Calculated properties

Y2AuB2 (Cmmm) by r²SCAN => unscreened plasma energy of free electrons 5.51 eV, least unscreened plasma energy over polarisations 4.36 eV, lowest plasmon 14.70 eV, plasmonic quality −ε1/ε2 at 633 nm 0.51, sunlight absorbed by an opaque piece 40 %, daylight through a 10 nm film 50 %
ordered Ba0.5Sr0.5Sn (Pmc21) by r²SCAN => elastic constant (C44) 16.9 GPa, elastic constant (C55) 29.1 GPa, elastic constant (C66) 21.6 GPa
La3UO7 (Cmcm) by r2SCAN+U => other spins edge below the valence band top 1.05 eV, other spins edge above the conduction band bottom 0.14 eV
H-type La2Si2O7 (P-1) by r²SCAN => rms displacement at 298 K (La, a) 0.076 Å, rms displacement at 298 K (La, b) 0.081 Å, rms displacement at 298 K (La, c) 0.073 Å, rms displacement at 298 K (Si, a) 0.069 Å, rms displacement at 298 K (Si, b) 0.070 Å, rms displacement at 298 K (Si, c) 0.067 Å
olivine-type CaYGaO4, (100) surface plane, GaO-terminated, with 2 O beneath, from the bulk band edges by HSE => surface electron affinity 2.30 eV
TiAuGa (P63/mmc) by r²SCAN => states at Fermi level with spin-orbit coupling 0.56 per eV per atom
Cr2WO6 (Pbcn) by r2SCAN+U => density 6.79 g/cm³, energy above competing phases 65 meV/atom [experiment: Cr2WO6 (P42/mnm): density 6680 kg/m³]
YZn3N3 (P63/mmc), H in an interstitial position (H(i)) by r2SCAN with HSE06 band edges => transition level above valence band (+1/0) 1.84 eV, transition level below conduction band (+1/0) 0.01 eV
KBi(SO4)Cl2 (P212121) by r²SCAN => elastic constant (C11) 76.3 GPa, elastic constant (C12) 14.4 GPa, elastic constant (C13) 12.0 GPa, elastic constant (C22) 28.3 GPa, elastic constant (C23) 14.9 GPa, elastic constant (C33) 36.1 GPa
TiAu3Zn5 (P63/mcm) by r²SCAN => states at the Fermi level per eV per atom of its element (Ti 3d) 1.23, states at the Fermi level per eV per atom of its element (Au 5d) 0.057, states at the Fermi level per eV per atom of its element (Zn 3d) 0.005
BaPdF4 (I4/mcm) by r²SCAN (remark: without LO-TO splitting) => highest zone-center phonon 505 cm-1
half-Heusler MgNiSb by r²SCAN => density 6.20 g/cm³, energy above competing phases -51 meV/atom, cohesive energy 3.40 eV/atom, states at Fermi level 0.48 per eV per atom